Calculated properties

PtCuO2 [Cmme]; r2SCAN+U; total spin moment: 0.00 μB/formula unit
BaOsF6 [R-3]; DFT-PBEsol; total spin moment per formula unit: 2.0 μB
Mo5CrN6 [C2/m]; optB86b-vdW (remark: another spin order may be lower); total spin moment per formula unit: 3.10 μB
CoSb2O6 [P42/mnm]; DFT-PBEsol (remark: in its own antiferromagnetic order); net magnetic moment: 0.00 μB/formula unit
CoAg4 [Ibam]; DFT-PBEsol (remark: another spin order may be lower); net moment: 1.60 μB/formula unit
Si64Se [P-43m]; DFT (r2SCAN); net magnetic moment: 0.00 μB/formula unit
ZnCd2O3 [Imm2]; hybrid DFT (HSE06); net magnetic moment: 0.00 μB per formula unit
SnMnAgSe4 [Imma]; MVS; total magnetic moment: 3.82 μB/formula unit
KSbS2 [P2_1/c]; DFT-PBEsol; magnetic moment: 0.00 μB per formula unit
PdFe2 [Fd-3m]; DFT (r2SCAN); magnetic moment: 5.96 μB/formula unit
InTa2Se4 [P-6m2]; DFT (r2SCAN); total spin moment per formula unit: 0.00 μB
tetragonal Ru2Ge3; DFT (r2SCAN); net magnetic moment: 0.00 μB/formula unit
CsMo3Cl7 [P-31c]; r2SCAN+rVV10; magnetic moment: 0.00 μB per formula unit
Y5Pa2O12 [C2/m]; DFT (r2SCAN); magnetic moment: 1.00 μB/formula unit
Li3CaC2 [P4/mmm]; DFT-PBEsol; total magnetic moment: 0.00 μB/formula unit
RhMnBaAs2 [I-4m2]; DFT (r2SCAN); net magnetic moment: 0.00 μB/formula unit
Sn3FeSr [I4mm]; DFT (r2SCAN); total magnetic moment: 1.87 μB per formula unit
V8NiCo3 [Pm-3m]; revPBE (remark: doubtful); net moment: 0.03 μB/formula unit
eta-Mn3N2; DFT (r2SCAN); total spin moment: 0.00 μB per formula unit
FeMo5B2 [I4/mcm]; DFT (r2SCAN); net moment: 0.00 μB/formula unit
Tl4Lu5B8 [R-3m]; r2SCAN+rVV10; M_tot: 0.00 μB per formula unit
AlFeCr [P4/nmm]; DFT (r2SCAN); net moment: 0.00 μB/formula unit
Mn2C [I4/mcm]; PBEsol+SOC (remark: another spin order may be lower); total magnetic moment: 1.23 μB per formula unit
half-Heusler SnInLi; DFT (r2SCAN); total magnetic moment: 0.00 μB/formula unit
Ag2BaSiSe4 [I-42m]; DFT (r2SCAN); magnetic moment: 0.00 μB/formula unit
Ni3Co2Fe [C2/m]; DFT-PBE (remark: another spin order may be lower); total magnetic moment per formula unit: 7.88 μB
Li2SiO3 [Cmc2_1]; PBE0; total spin moment: 0.00 μB per formula unit
LuNi2B2C [I4/mmm]; DFT (r2SCAN); total spin moment per formula unit: 0.00 μB
V4SiB4 [Immm]; DFT-PBE; total spin moment per formula unit: 0.00 μB
ZrTe2Se [P2_1/m]; vdW-DF3-opt2; total magnetic moment per formula unit: 0.00 μB
NiCo3Fe4 [Im-3m]; r2SCAN+rVV10; net magnetic moment: 18.29 μB/formula unit
Li3AsSe4 [I-42m]; DFT (r2SCAN); total magnetic moment: 0.00 μB per formula unit